{"compound": "C4HfPTi4", "space_group": "No. 139", "method": "MACE-MPA-0 (machine-learned potential)", "shear modulus (Hill average) [GPa]": 140.9, "Young's modulus (Hill average) [GPa]": 339.8, "elastic constant C11 [GPa]": 365.0, "elastic constant C12 [GPa]": 135.7, "elastic constant C13 [GPa]": 57.15, "elastic constant C33 [GPa]": 503.8}
{"compound": "SiSe2", "space_group": "P-3m1", "system": "on the lattice of SiS2", "method": "r²SCAN+D3(BJ)", "shear modulus (Hill average) [GPa]": 49.60, "Young's modulus (Hill average) [GPa]": 126.7, "elastic constant C11 [GPa]": 286.5, "elastic constant C12 [GPa]": 81.18, "elastic constant C13 [GPa]": 31.73}
{"compound": "Br5ClCs2Ti", "space_group": "No. 107", "method": "PET-OMat-S (machine-learned potential)", "shear modulus (Hill average) [GPa]": 4.19, "Young's modulus (Hill average) [GPa]": 10.64, "elastic constant C11 [GPa]": 13.69, "elastic constant C12 [GPa]": 3.40, "elastic constant C13 [GPa]": 5.55, "elastic constant C33 [GPa]": 12.48}
{"compound": "Cs2F5KOSn", "space_group": "No. 107", "method": "r2SCAN meta-GGA", "shear modulus (Hill average) [GPa]": 18.56, "Young's modulus (Hill average) [GPa]": 47.42, "elastic constant C11 [GPa]": 59.64, "elastic constant C12 [GPa]": 32.50, "elastic constant C13 [GPa]": 18.91}
{"compound": "Rb2PdF6", "space_group": "P-3m1", "method": "DFT (PBEsol)", "shear modulus (Hill average) [GPa]": 10.75, "Young's modulus (Hill average) [GPa]": 27.91, "elastic constant C11 [GPa]": 49.41, "elastic constant C12 [GPa]": 17.72, "elastic constant C13 [GPa]": 12.47}
{"compound": "AgScSe4Zn2", "space_group": "No. 6", "method": "DFT (PBEsol)", "shear modulus (Hill average) [GPa]": 12.84, "Young's modulus (Hill average) [GPa]": 35.74, "Poisson's ratio (Hill average)": 0.392, "longitudinal speed of sound in a polycrystal [km/s]": 3.771, "transverse speed of sound in a polycrystal [km/s]": 1.589}
{"compound": "CuGePS", "space_group": "R3m", "method": "PET-OMAD-S (machine-learned potential)", "shear modulus (Hill average) [GPa]": 36.70, "Young's modulus (Hill average) [GPa]": 96.17, "elastic constant C11 [GPa]": 133.4, "elastic constant C12 [GPa]": 58.84, "elastic constant C13 [GPa]": 52.12, "elastic constant C33 [GPa]": 170.4}
{"compound": "AgRhS4Sn", "space_group": "No. 74", "method": "PET-OMAD-S (machine-learned potential)", "shear modulus (Hill average) [GPa]": 30.59, "Young's modulus (Hill average) [GPa]": 82.16, "Poisson's ratio (Hill average)": 0.343, "longitudinal speed of sound in a polycrystal [km/s]": 4.824, "transverse speed of sound in a polycrystal [km/s]": 2.360, "elastic Debye temperature [K]": 291.9}